- tetragonal VPt (P4/nmm): DFT-r2SCAN unit cell volume (Z = 2) 57.78 Å³
- chalcostibite copper antimony disulfide (Pnma): CHGNet 0.3.0+D3(BJ) (machine-learned potential) (remark: doubtful: it relaxed to a cell whose proportions differ from the given one's by over 8%) unit cell volume (16 atoms) 314.0 Å³, volume per atom 19.62 Å³
- hexagonal tantalum tetraboride (P63/mmc): TM unit cell volume (10 atoms) 86.06 Å³
- TiCo6Ge5 (Cmmm): HSEsol unit cell volume (24 atoms) 287.5 Å³, volume per atom 11.98 Å³
- LiC2O2 (C2/m): DFT-PBEsol volume of the conventional unit cell 221.5 Å³, number of formula units Z 4, volume per atom 11.08 Å³
- rhombohedral YPd3Al9 (R32): DFT-r2SCAN unit cell volume (hexagonal axes, 78 atoms) 1367 Å³, volume per atom 17.52 Å³
- monoclinic Ba3HfZr2As6 (C2/m): HISS volume of the conventional unit cell 640.9 Å³, number of formula units Z 2, volume per atom 26.70 Å³
- beta-magnesium molybdate: r2SCAN+rVV10 unit cell volume (Z = 8) 635.0 Å³
- cristobalite-type boron phosphate (I-4): PET-OMAD-S (machine-learned potential) volume of the unit cell (12 atoms) 128.6 Å³
- Ta2NbN3 (Imm2): DFT-r2SCAN volume of the conventional unit cell 274.5 Å³, number of atoms in the cell 24
- monoclinic K4AuTlSn3 (Cc): DFT-r2SCAN conventional cell volume 1308 Å³, number of atoms in the cell 36
- zinc-blende gallium arsenide: DFT-PBE unit cell volume (Z = 4) 191.9 Å³
- Ra2CdO3 (C2/c): r2SCAN+rVV10 volume of the unit cell 968.2 Å³, number of atoms in the cell 48
- rhombohedral InSb3Se2Te4 (R3m): PBE+D3(BJ) unit cell volume (hexagonal axes) 876.3 Å³, number of atoms in the cell 30
- CuAu-type copper gallium telluride: B3PW91 unit cell volume 111.1 Å³, number of atoms in the cell 4
- cubic lanthanum hexaboride (Pm-3m): r2SCANh volume of the conventional unit cell (7 atoms) 71.40 Å³, volume per atom 10.20 Å³
- trigonal calcium magnesium nitride (P-3m1): DFT-r2SCAN unit-cell volume 65.35 Å³, number of formula units Z 1
- ZrNbSi2Sb2 (P4mm): rev-vdW-DF2 conventional cell volume (6 atoms) 115.6 Å³
- B2 PtMn (Pm-3m): WC (remark: not the ground state) unit-cell volume 29.28 Å³, number of formula units Z 1
- Ca3N2 (P-1): DFT-r2SCAN unit cell volume 565.5 Å³, number of formula units Z 6
- tetragonal Ba4NiO5 (P4/nmm): r2SCAN+U unit cell volume (20 atoms) 374.8 Å³
- tetragonal IrAg8 (I4/mmm): DFT-r2SCAN unit-cell volume (Z = 2) 302.9 Å³
- rhombohedral ordered Hf0.4Zr0.6O2 (R-3m): SevenNet-0 (machine-learned potential) volume of the unit cell (hexagonal axes) 503.1 Å³, number of atoms in the cell 45
- monoclinic Zr2CN (C2/c): DFT-PBE unit cell volume 403.6 Å³, number of formula units Z 8